Simulation summary

r2SCAN meta-GGA gives CuFeCr4S8 (F-43m) a ratio of bulk modulus to shear modulus of 2.06, a speed of sound (longitudinal) of 6.26 km/s, a shear wave velocity of 3.40 km/s, a Debye velocity of 3.79 km/s, a Debye temperature θD of 436 K and a minimum phonon thermal conductivity of 1.1 W/(m K).

r2SCAN+rVV10 gives C15H13NO (Cc, No. 9) a ratio of bulk modulus to shear modulus of 2.15, a speed of sound (longitudinal) of 3.85 km/s, a shear wave velocity of 2.06 km/s, a Debye velocity of 2.30 km/s, a Debye temperature θD of 331 K and a minimum phonon thermal conductivity of 1.0 W/(m K).

r2SCAN meta-GGA gives ZrTaZn6 (P4/mmm) (remark: metallic, and in good metals electrons carry most of the heat) a ratio of bulk modulus to shear modulus of 1.96, a speed of sound (longitudinal) of 4.83 km/s, a shear wave velocity of 2.66 km/s, a Debye velocity of 2.97 km/s, a Debye temperature θD of 354 K and a minimum phonon thermal conductivity of 0.91 W/(m K).

r2SCAN meta-GGA gives Au7Sb3 (gold antimonide) (Immm, No. 71) (remark: metallic, and in good metals electrons carry most of the heat) a ratio of bulk modulus to shear modulus of 5.25, a speed of sound (longitudinal) of 3.09 km/s, a shear wave velocity of 1.21 km/s, a Debye velocity of 1.37 km/s, a Debye temperature θD of 146 K and a minimum phonon thermal conductivity of 0.39 W/(m K).